TlHg2PaCl6 (Fm-3m, no. 225); r2SCAN+rVV10; volume: 35.9 Å³/atom
BaHf(BO3)2 (R-3c, no. 167), K dopant on a Ba site (K_Ba); r2SCAN with HSE06 band edges (remark: further charges may be stable); transition level above valence band (0/-1): 1.10 eV; transition level below conduction band (0/-1): 5.50 eV
Ti2AlSi3 (Amm2, no. 38); r²SCAN; colour CIELAB (L*): 76; colour CIELAB (a*): 1; colour CIELAB (b*): -1; colour CIELAB (C*): 1
ordered ZrTaSe0.75S0.25 (I4mm, no. 107); vdW-DF3-opt2; volume: 19.4 Å³/atom
rubidium dichromate (C2/c, no. 15); r²SCAN; shear modulus: 9.1 GPa; Young's modulus: 23.7 GPa; Poisson ratio: 0.30; density: 3.29 g/cm³; hydrostatic bulk modulus: 19.4 GPa; universal anisotropy index: 2.0 [experiment: Rb2Cr2O7 (triclinic, P-1): density 3.125 g/cm³]
Sr3GeP4 (Pnma, no. 62); HSE06; theoretical band gap: 1.32 eV
PbGa2Br4 (Cmmm, no. 65); r2SCAN+rVV10; bulk modulus: 14 GPa
Ba2NdSbO6 (R-3, no. 148), antisite Sb on the Nd sublattice (Sb_Nd), at the defect's most favorable μ limit; r2SCAN with HSE06 band edges; formation energy with Fermi level in mid gap: 0.46 eV